{"formula": "GeIn₂S", "sg": "I4̄2d, #122", "xc": "r²SCAN", "G [GPa]": 23, "modulus of elasticity [GPa]": 60}
{"formula": "Al₄Cr₃", "sg": "I4/mmm, #139", "case": "-1.6% equibiaxial strain in (001)", "xc": "PBEsol", "magnetic moment [μB per atom]": 0.27}
{"formula": "FeRbS₃Zr", "sg": "Cmcm, #63", "xc": "r²SCAN", "electric field gradient V_zz at Rb [×10²¹ V/m²]": 3.75, "η_Q(Rb)": 0.81, "modulus of the rubidium nuclear quadrupole coupling e²Qq/h [MHz]": 12.1, "highest pure quadrupole resonance frequency of rubidium [MHz]": 6.67, "electric field gradient V_zz at Fe [×10²¹ V/m²]": 3.79, "η_Q(Fe)": 0.38}
{"formula": "As₂Se₃", "sg": "Pnma, #62", "xc": "HSE06+D3", "calculated minimum direct band gap [eV]": 1.28, "ρ_calc [g/cc]": 5.62, "E_compound − E_competing phases [meV/atom]": 23, "experiment": "As2Se3 (amorphous): density = 4.58 g/cm³ (298 K); As2Se3 (phase not stated): smallest direct gap = 2.0 eV (single crystal, 300 K, optical absorption)"}
{"formula": "AgBr₆PuRb", "sg": "P3̄1c, #163", "xc": "r2SCAN+U", "magnetic moment [μB per atom]": 0.44}
{"formula": "Bi₂OS₂", "sg": "P4/nmm, #129", "xc": "HSE06+D3", "volume per atom [Å^3/atom]": 20.8}
{"formula": "Ag₃S₃Te", "sg": "P2₁/m, #11", "xc": "r²SCAN", "ΔE_f [eV per atom]": -0.01}
{"formula": "AuF₆Fe", "sg": "R3̄, #148", "case": "+0.8% equibiaxial strain in (101̄0)", "xc": "r²SCAN", "remark": "without LO-TO splitting", "top zone-centre optical mode [cm-1]": 511}
{"formula": "CuK₃Sn₄", "sg": "Pmmn, #59", "xc": "r²SCAN", "5p orbital population per Sn atom (occupied states)": 2.9, "Sn 5p-band center vs. VBM (occupied states) [eV]": -1.66}
{"formula": "P₄Pr₃Rb₃S₁₆", "sg": "P1̄, #2", "case": "Zr_{Pr} defect, Wyckoff 2i, at 0.27 0.98 0.53 in direct coordinates", "xc": "r2SCAN+rVV10 with HSE06 band edges", "zero-phonon transition energy for hole capture by the q = 0 defect [eV]": 2.09, "relaxation energy for hole capture in charge state 0 [eV]": 0.31, "mean phonon energy E_ph for capture of a hole by the 0 charge state [meV]": 39, "classical barrier ΔE_b for non-radiative hole capture in the 0 charge state [eV]": 2.53, "vertical emission energy for radiative hole capture by the 0 state [eV]": 1.78, "300 K emission peak width (FWHM) for capture of a VBM hole by the 0 charge state [eV]": 0.32}
{"formula": "HgC₄N₂H₄Cl₂", "sg": "C2/m, #12", "xc": "r2SCAN+rVV10", "hull distance [meV/atom]": 259, "cohesive energy of the solid [eV per atom]": 4.27, "ρ_calc [g/cc]": 3.50, "spin-orbit-corrected formation energy per atom [eV per atom]": -0.182}
{"formula": "double perovskite Ca₂InNbO₆", "case": "T = 600 K", "xc": "r²SCAN", "third-order anharmonic force in classically sampled thermal configurations as a percent of the harmonic force": 22, "percentage contribution of four-phonon processes to the scattering of heat-carrying phonons": 17, "coherences' conductivity κ_C as a percentage of total lattice thermal conductivity": 33}
{"formula": "(100)-oriented inverse trirutile O₆V₂W surface", "case": "terminated by 3 O, with V₂W beneath", "xc": "r2SCAN+U", "local magnetic moment of the topmost V atoms [μB]": 1.36}
{"formula": "Ge₇HfN₈O₄", "sg": "Imm2, #44", "xc": "MACE-MPA-0 (machine-learned potential)", "lowest zone-center optical phonon frequency (negative if imaginary) [cm-1]": 83.75}
{"formula": "MgO₁₂P₄V", "sg": "C2/c, #15", "xc": "r2SCAN+U", "remark": "the magnetic order is undecided", "magnetic moment [μB per atom]": 0.17}
{"formula": "Hg₃Ir₃Sc₄", "sg": "P4/mmm, #123", "xc": "r²SCAN", "G [GPa]": 26, "modulus of elasticity [GPa]": 71}
{"formula": "tavorite FFeLiO₄S", "case": "T = 300 K", "xc": "r2SCAN+U", "median velocity of the phonons responsible for heat conduction [km/s]": 2.7}
{"formula": "Bi₂MgS₄", "sg": "C2/m, #12", "xc": "r²SCAN", "maximum phonon frequency [cm-1]": 347, "highest Γ-point LO phonon wavenumber [cm-1]": 347, "mean phonon frequency [cm-1]": 174, "Θ_D from the first moment of the phonon DOS [K]": 334, "largest frequency gap in the phonon band structure [cm-1]": 7, "zero-point vibrational energy (ZPVE) [meV/atom]": 32.3}
{"formula": "AlNb₀.₉Ta₀.₁O₄", "sg": "C2/m, #12", "case": "random alloy", "xc": "r²SCAN", "mixing energy per atom (ΔE_mix) [meV/atom]": 0.1, "mixing enthalpy interaction parameter [eV per shared site]": 0.006, "ρ_calc [g/cc]": 4.54, "excess volume over the linear Vegard interpolation between end members [%]": 0.0}
{"formula": "Cu(100) (Fm3̄m) with a TaIr₃(100) (Pm3̄m) overlayer", "xc": "r2SCAN+rVV10", "work of separation (WoS) [J/m²]": 4.21, "shortest nearest-neighbour distance across the interface [Å]": 2.43, "work function of TaIr₃ minus that of Cu [eV]": 0.428}
{"formula": "amorphous Si₂₇.₆B₆.₉O₆₅.₅", "xc": "r2SCAN+rVV10", "remark": "a learned potential made the glass; the cells have voids", "harmonic vibrational heat capacity per unit mass at 500 K [kJ/(kg K)]": 1.00, "harmonic vibrational heat capacity per unit mass at 600 K [kJ/(kg K)]": 1.08}
{"formula": "AgCoF₄", "sg": "P2₁/c, #14", "xc": "HSE06", "calculated electronic band gap [eV]": 1.92}
{"formula": "AsO₈S₂Tl", "sg": "R3̄, #148", "xc": "r2SCAN + SOC", "SOC-induced valence-band spin splitting [meV]": 0.00, "valence-band spin-splitting coefficient α [eV Å]": 0.00, "conduction-band spin splitting [meV]": 0.00, "coefficient α of the linear-in-k spin splitting in the conduction band [eV Å]": 0.00}
{"formula": "Ba₂CsI₅", "sg": "Immm, #71", "xc": "r2SCAN+rVV10", "average electron effective mass [m_0]": 0.78}